At the DFT-HSE06 level, tetragonal FeIn4Ir5 (space group P4/mmm, No. 123) (remark: other calculations of this phase find no net moment) shows a net magnetic moment of 4.44 μB per formula unit.
At the revTPSS level, cubic Ru2SiV (space group Fm-3m, No. 225) (remark: in its own antiferromagnetic order) shows a net magnetic moment of 0.00 μB per formula unit.
At the rev-vdW-DF2 level, orthorhombic F4GeSn (space group Aem2, No. 39) shows a net magnetic moment of 0.00 μB per formula unit.
At the r2SCAN+rVV10 level, rhombohedral GeSe2Sn (space group R3m, No. 160) shows a net magnetic moment of 0.00 μB per formula unit.
At the DFT-r2SCAN level, tetragonal IrMn4Ni (space group P4/mmm, No. 123) shows a net magnetic moment of 0.00 μB per formula unit.
At the r2SCAN+rVV10 level, tetragonal Ga3Re (space group P42/mnm, No. 136) shows a net magnetic moment of 0.00 μB per formula unit.
At the r2SCAN+rVV10 level, triclinic Nb3O22S4V (space group P-1, No. 2) shows a net magnetic moment of 0.00 μB per formula unit.
According to DFT-r2SCAN, FeRh3 (space group Cmmm) has a net magnetic moment of 0.00 μB per formula unit.
According to r2SCAN+rVV10, rhombohedral La6O12Ta (space group R-3, No. 148) has a net magnetic moment of 1.00 μB per formula unit.
At the DFT-r2SCAN level, Cu2Mg(PO4)2 (space group P1) shows a net magnetic moment of 0.00 μB per formula unit.
According to DFT-r2SCAN, YAs (space group P63/mmc) has a net magnetic moment of 0.00 μB per formula unit.
According to optB88-vdW, MnFe4Pt3Ni4 (space group Pmmm) (remark: another spin order may be lower) has a net magnetic moment of 18.35 μB per formula unit.
According to DFT-r2SCAN, TiCu4Al (space group Cmmm) has a net magnetic moment of 0.00 μB per formula unit.
At the r2SCAN+rVV10 level, Al2SbAs (space group I-42d) shows a net magnetic moment of 0.00 μB per formula unit.
According to r2SCAN+rVV10, rhombohedral AlKN4Ti2 (space group R-3m, No. 166) has a net magnetic moment of 0.00 μB per formula unit.
According to N12, orthorhombic Ag4AuRh (space group Pmmm, No. 47) has a net magnetic moment of 0.43 μB per formula unit.